First-principles data

1. hexagonal ScHf₂B₆ [P6/mmm, #191]: PET-OMAD-S (machine-learned potential) unit cell volume 87.78 Å³, number of atoms in the cell 9
2. monoclinic PbGe₄O₉ (lead tetragermanate) [C2, #5]: SG4 cell volume (28 atoms) 356.4 Å³
3. monoclinic Rb₂PbZrSe₄ [P2/m, #10]: r2SCAN+rVV10 volume of the unit cell 240.8 Å³, number of atoms in the cell 8
4. tetragonal NaSrIn₈ [P4/mmm, #123]: r²SCAN unit-cell volume (Z = 1) 289.3 Å³, volume per atom 28.93 Å³
5. MgBePb2As4 [I-4]: rVV10 volume of the unit cell 438.2 Å³, number of atoms in the cell 16
6. α-cadmium phosphide [P4₂/nmc, #137]: r2SCAN+D3 volume of the unit cell 934.8 Å³, number of formula units Z 8
7. monoclinic WO₃ (tungsten(VI) oxide) [C2, #5]: r2SCAN+U unit-cell volume (Z = 6) 334.6 Å³
8. monoclinic Cd₂PCl₂ [C2/m, #12]: MACE-MPA-0 (machine-learned potential) (remark: doubtful: it relaxed to a cell whose proportions differ from the given one's by over 8%) unit-cell volume 522.7 Å³, number of formula units Z 4
9. AuThN [P4/nmm]: r²SCAN unit-cell volume 121.9 Å³, number of atoms in the cell 6
10. CsRbK2I4 [P2/m]: r2SCAN+D3(BJ)-ATM cell volume 386.6 Å³, number of formula units Z 1
11. orthorhombic Y₂NiGe₂ [Immm, #71]: GGA-PBEsol cell volume (10 atoms) 193.0 Å³, volume per atom 19.30 Å³
12. monoclinic PbNb₂O₆ (lead metaniobate) [C2/c, #15]: HSE volume of the unit cell (36 atoms) 475.2 Å³
13. monoclinic Ca₂PaRh₂ [C2/c, #15]: r²SCAN volume of the conventional unit cell (Z = 4) 502.2 Å³
14. monoclinic C₂₈H₁₈N₂O₂ [P2₁/c, #14]: rVV10 unit-cell volume 926.5 Å³, number of formula units Z 2, volume per atom 9.265 Å³
15. LaCoH6 [R-3m]: r²SCAN unit-cell volume (hexagonal axes, Z = 3) 202.3 Å³
16. orthorhombic Ga₂B₂N₃P [Pmm2, #25]: LDA unit cell volume 103.2 Å³, number of atoms in the cell 8
17. rhombohedral Cr₂Te₃ (chromium(III) telluride) [R-3, #148]: LDA unit cell volume (hexagonal axes, 30 atoms) 683.5 Å³
18. zinc-blende InAs [F-43m]: PET-MAD-S 1.6 (machine-learned potential) cell volume 227.3 Å³, number of formula units Z 4
19. triclinic CdBiAsO₅ [P-1, #2]: r²SCAN conventional cell volume 233.4 Å³, number of formula units Z 2
20. rhombohedral CaS₂O₆ [R3, #146]: r2SCAN+D3(BJ) unit cell volume (hexagonal axes, 27 atoms) 452.3 Å³
21. monoclinic Sn₃Ge₃S₂Se₂Te₂ [Cm, #8]: MACE-MPA-0 (machine-learned potential) unit-cell volume (24 atoms) 649.5 Å³
22. tetragonal Zr₄N₅ [I4/m, #87]: GGA-PBEsol conventional cell volume 229.8 Å³, number of formula units Z 2
23. zirconium tin carbide MAX phase [P6₃/mmc, #194]: B3LYP cell volume V 147.9 Å³, number of formula units Z 2
24. tetragonal TlAgBe₂Te₄ [I-4, #82]: r²SCAN cell volume V 449.8 Å³, number of formula units Z 2